DFT results

We ran LAK on a (010)-oriented surface of wurtzite-derived orthorhombic N$_2$SnZn (Pna2$_1$, #33) (10.1 Å thick) and found that its surface electron affinity is 4.8 eV.
When NbS$_2$Se$_2$Sn (P$\bar{6}$m2, #187) (at p = 1.5 GPa) is calculated with rVV10, the lowest optical phonon at the zone centre (negative if imaginary) is 30.98 cm⁻¹.